Compound	Symmetry	Theory	Cell volume V (Z = 2) [Å³]	Volume per atom [Å³]
Ni3OsAl4	Im-3m	rSCAN	195.8	12.23